DFT results

Calculations on Co3Cu in #123 with GGA-PBEsol (remark: another spin order may be lower) yield a total spin moment per formula unit of 4.75 μB.